First-principles data

HfZrTi2O8 (C222, No. 21) by PET-OMAD-S (machine-learned potential) -> volume of the unit cell 303.4 Å³, number of atoms in the cell 24
CaPt4Ge2 (P42/mnm) by r2SCAN meta-GGA -> volume of the unit cell (Z = 2) 241.5 Å³, volume per atom 17.25 Å³
ordered NbGe0.5Sn0.5 (P-6m2, No. 187) by PET-MAD-S 1.6 (machine-learned potential) -> volume of the unit cell (4 atoms) 76.14 Å³
MgLaPt2Al2 (P-3m1, No. 164) by SevenNet-l3i5 (machine-learned potential) -> volume of the unit cell (Z = 1) 119.3 Å³
MnP-type nickel monogermanide by RPBE -> volume of the unit cell 114.6 Å³, number of atoms in the cell 8
silicon monophosphide (SiP) (C2/m, No. 12) by rVV10 -> volume of the unit cell 502.6 Å³, number of atoms in the cell 24, volume per atom 20.94 Å³
BaPdP (P63/mmc, No. 194) by r2SCAN meta-GGA -> volume of the unit cell (Z = 2) 146.5 Å³
LiSi2P3 (Imm2, No. 44) by r2SCAN meta-GGA -> volume of the unit cell 227.6 Å³, number of atoms in the cell 12